Calculated properties

CaZn2As2 (P-3m1) by DFT-PBEsol → lowest optical phonon frequency at Γ (imaginary shown as negative) 66.64 cm-1, lattice thermal conductivity at 300 K, averaged over x, y and z 4.590 W m-1 K-1, lattice thermal conductivity perpendicular to the c axis at 300 K 5.349 W m-1 K-1, lattice thermal conductivity in the c direction at 300 K 3.070 W m-1 K-1, mean phonon thermal conductivity κ_ph at 300 K, excluding phonon-isotope scattering 4.636 W m-1 K-1
r-BN (R3m) by r2SCAN+D4 → wavenumber of the softest optical phonon 770 cm-1, highest zone-centre phonon wavenumber with the longitudinal-optical (LO) correction 1624 cm-1, total bandwidth of hyperbolic dispersion 310 cm-1
K₂PdC₂ (P3̄m1), uniaxial [0001] strain of +1.5%, laterally clamped by GLLB-SC (remark: doubtful) → m_h* (harmonic average over directions) 0.878 mₑ
NiBi₆Cl (C2/m) by r2SCAN+rVV10 → calculated energy gap 0.00 eV
CsF₃ (R3̄m) by DD-RSH-CAM with spin-orbit coupling → calculated energy gap 6.64 eV
LiEu₂Pt₃ (R3̄m) by DFT-r2SCAN → enthalpy of formation -0.96 eV/atom
YIn₂BN₄ (I4/mmm) by DFT-PBE → volume per atom 12.7 Å^3/atom
Zr6NiSb2 (P-62m) by DFT-PBE → magnetization M 0.00 Bohr magnetons per atom
YScS₂ (P6₃/mmc) by DFT-r2SCAN → volume per atom 19.5 Å^3/atom
Sc₂TiBeC₄ (Immm) by DFT-r2SCAN → mass density 3.90 g/cm3, cohesive energy of the solid 6.40 eV/atom, N(E_F) 0.17 per eV per atom
MgAgAs-type ScAuSn by HSEsol → calculated minimum direct band gap 1.804 eV
GdTa₂V₂C₅ (R3̄m) by DFT-r2SCAN → mass density 10.17 g/cm3, formation energy with respect to competing phases 107 meV per atom, cohesive energy of the solid 7.23 eV/atom, N(E_F) 0.24 per eV per atom
ScGaO₃ (R3c) by DFT-r2SCAN → G-modulus 83 GPa, E-modulus 219 GPa
NiRhP (P4/nmm), (101) surface, no spin by DFT-r2SCAN → surface energy γ 1.82 J/m2
Fe₃NiP₂ (Pmn2₁) by DFT-PBE → mass density 7.26 g/cm3, formation energy with respect to competing phases -10 meV per atom, cohesive energy of the solid 4.91 eV/atom, N(E_F) 0.31 per eV per atom
Rb2AgPdCl6 (Fm-3m) by r2SCAN+rVV10 → enthalpy of formation -1.41 eV/atom
HfPd₂Si₂ (I4/mmm) by DFT-PBEsol → volume per atom 15.4 Å^3/atom
EuCuZnP2 (P3m1) by DFT-r2SCAN → G-modulus 42 GPa, E-modulus 109 GPa
YCo3OsB4 (Pc) by DFT-r2SCAN → highest magnetic moment on any atom 0.87 μB, magnetization 0.23 T, magnitude of the spin polarisation of the Fermi-level density of states 40 %, energy change from FM to the most stable non-FM ordering 8 meV per magnetic atom
TiAsTe (Immm) by DFT-r2SCAN → G-modulus 70 GPa
Ca₄S₃O (Pm3̄m) by DFT-PBEsol → average electron effective mass 0.41 mₑ
Al₅Ga₃B₂As₁₀ (R3m) by DFT-PBEsol (remark: doubtful: it includes the strain energy of another functional's geometry) → mixing energy relative to Ga₄BAs₅ and Al₄BAs₅ in the R3m structure 2.570 meV per atom
Cs₄CrSiP₄ (I222) by r2SCAN+rVV10 → mass density 3.75 g/cm3, formation energy with respect to competing phases 44 meV per atom, cohesive energy of the solid 3.14 eV/atom, N(E_F) 0.28 per eV per atom
K₂SnAs₂ (Ibam) by DFT-r2SCAN → volume per atom 33.9 Å^3/atom
BeSnF₄ (C222₁) by DFT-r2SCAN → total (electronic + ionic) dielectric constant 8.4
MoTe2, doped with 10^19.3 cm⁻³ Nb, grown at 800 °C with anion share 0.3 by r2SCAN (remark: in holes, at the solubility limit) → log10 of the doping limit per cubic centimeter 21.07
BaMo3P3 (P63/m), (11-20) surface by DFT-PBE → vacuum work function 4.25 eV
Sc₂OCl₂ (R3̄m) by r2SCAN+rVV10 → lowest of the three principal plasma energies 0.02 eV, flat-surface absorptance averaged over the solar spectrum 80 %, −ε′/ε″ (633 nm) 0.00, reflectance at 633 nm 22 %
CaNi2Si2 (P4/nmm) by DFT-r2SCAN → mass density 4.75 g/cm3, formation energy with respect to competing phases 20 meV per atom, cohesive energy of the solid 4.78 eV/atom, N(E_F) 0.49 per eV per atom
scheelite-type NaLaW₂O₈ (I4̄) by DFT-r2SCAN → calculated energy gap 4.63 eV [expt.: NaLaW2O8 (I41/a): optical gap 4.07 eV (powder, UV absorption spectroscopy)]
Hf3ZrNi2 (Fmm2) by DFT-PBE → magnetization M 0.00 Bohr magnetons per atom
ScZrCd (I4mm) by DFT-r2SCAN → enthalpy of formation -0.19 eV/atom